First-principles data

At the r2SCAN level, In6S7 (Pmmn) shows a magnetic moment per formula unit of 0.00 μB.

According to HSE06, Co5In2Ni (Cm) (remark: another spin order may be lower) has a magnetic moment per formula unit of 10.58 μB.

According to r2SCAN, SrAl4 (I4/mmm) has a magnetic moment per formula unit of 0.00 μB.

According to r2SCAN, ErCoSi (Pnma) (remark: 4f moments left out) has a magnetic moment per formula unit of 0.00 μB.